Q: What does r2SCAN give for InGa3N4 [Cm, #8]?
A: The average volume per atom is 12 Å3/atom.

Task: estimate the TM result for Au3Ag3Sn2 [P-6m2, #187].
Answer: average volume per atom 18 Å3/atom